According to PBEsol, Ba2ScAlO5 (space group Imma) has a unit cell volume of 525.6 Å³ and a number of atoms in the cell of 36.